{"formula": "Ag₂Ga₂Te₃S", "sg": "#5", "xc": "r2SCAN+rVV10", "shear modulus [GPa]": 17.1, "Young's modulus [GPa]": 46.1, "Poisson ratio": 0.34, "density [g/cm³]": 5.79, "hydrostatic bulk modulus [GPa]": 48.6, "universal anisotropy index": 1.0}
{"formula": "CdGa2Se2S2", "sg": "C2", "xc": "r2SCAN+rVV10 shifted to the HSE06 gap", "refractive index at 589 nm (along b)": 2.58, "refractive index at 589 nm (along a)": 2.60, "refractive index at 589 nm (perpendicular to the ab plane)": 2.62}
{"formula": "Y2Ti4O11", "sg": "C2/c", "case": "at 300 K", "xc": "r²SCAN", "lattice thermal conductivity within one 100 nm grain (a) [W/(m K)]": 1.7, "lattice thermal conductivity within one 100 nm grain (b) [W/(m K)]": 2.6, "lattice thermal conductivity within one 100 nm grain (c) [W/(m K)]": 2.1}
{"formula": "hexagonal tantalum diboride", "case": "(112̄2) surface", "experiment": "TaB2 (P6/mmm): work function = 4.09 eV (298 K)", "xc": "r²SCAN", "work function [eV]": 4.29}
{"formula": "Ca2WAl", "sg": "Pmma", "xc": "r²SCAN", "volume [Å³ per atom]": 29.4}
{"formula": "LaRuAl₄", "sg": "#51", "xc": "r²SCAN", "reflectance (450 nm) [%]": 51, "reflectance (550 nm) [%]": 52, "reflectance (633 nm) [%]": 53, "reflectance (650 nm) [%]": 53}
{"formula": "platinum diselenide (0001) on top of HfRu(110)", "xc": "r2SCAN+rVV10", "work of separation [J/m²]": 2.10, "shortest distance across [Å]": 2.41, "contact potential [eV]": 0.43}
{"formula": "Mn₄AlSnC₂", "sg": "#187", "xc": "r²SCAN", "electrons per atom (filled shells, Sn 5p)": 2.9, "band centre from the Fermi level (filled shells, Sn 5p) [eV]": -4.68, "electrons per atom (filled shells, C 2p)": 3.4, "band centre from the Fermi level (filled shells, C 2p) [eV]": -5.42}
{"formula": "S_Si at the Ti₅Si₃(0001)/Si(111) interface", "case": "incorporated dose: 0.49x10^14 at/cm2", "xc": "r²SCAN", "remark": "another sort of site lies lower; an idealized interface; this method failed its lab check", "shift of the electron barrier (doped less clean) [eV]": -0.01}
{"formula": "HfZrAg", "sg": "#107", "xc": "r²SCAN", "remark": "metallic, and in good metals electrons carry most of the heat", "electronic thermal conductivity by Wiedemann Franz at 300 K [W/(m K)]": 35, "bulk over shear modulus": 2.27, "longitudinal sound speed [km/s]": 4.24, "transverse sound speed [km/s]": 2.24, "mean sound speed [km/s]": 2.50, "Debye temperature [K]": 270, "minimum lattice thermal conductivity [W/(m K)]": 0.64}
{"formula": "Ti₃Ru", "sg": "#223", "xc": "r²SCAN", "density of states within about 0.2 eV of the Fermi level [states/eV per atom]": 1.346}
{"formula": "V₆ZnAl₅", "sg": "#71", "xc": "r²SCAN", "electrons per atom (filled shells, V 3d)": 4.0, "band centre from the Fermi level (filled shells, V 3d) [eV]": -1.96, "electrons per atom (filled shells, Zn 3d)": 9.9, "band centre from the Fermi level (filled shells, Zn 3d) [eV]": -7.91, "electrons per atom (filled shells, Al 3p)": 2.5, "band centre from the Fermi level (filled shells, Al 3p) [eV]": -3.82}
{"formula": "NaTlFeCl5", "sg": "C2/c", "xc": "r2SCAN+U+rVV10", "energy above hull [meV/atom]": 52, "density [g/cm³]": 3.35, "formation energy with spin-orbit coupling [eV/atom]": -1.283}
{"formula": "CaNiAl₃", "sg": "#11", "xc": "r²SCAN", "interband ε2 (0.5 eV)": 65, "interband ε2 (0.75 eV)": 49, "interband ε2 (1 eV)": 35, "interband ε2 (1.25 eV)": 24, "interband ε2 (1.5 eV)": 23, "interband ε2 (2 eV)": 17}
{"formula": "ordered Hg₀.₅Cd₀.₅O", "sg": "#12", "case": "hydrogen interstitial (Hᵢ), μi fixed by the host's decomposition phases", "xc": "r2SCAN with HSE06 band edges", "remark": "The perfect crystal gains by a distortion that a defect or a carrier set off in another calculation, so it is probably unstable at 0 K, and these numbers are for the undistorted form", "formation energy with Fermi level at valence band top (charge +1) [eV]": -0.53, "formation energy with Fermi level at valence band top (charge 0) [eV]": 1.34}
{"formula": "BaWS₄", "sg": "#14", "case": "(011) surface, outermost layer S, subsurface S, Ba, W and S, from the bulk band edges", "xc": "HSE", "surface ionization energy [eV]": 6.59}